Simulation summary

Compound; Case; Functional; Migration barrier [eV]
D03 Ta₃W; migration of the tantalum interstitial, path: the easiest; r2SCAN on a learned potential's paths; 0.31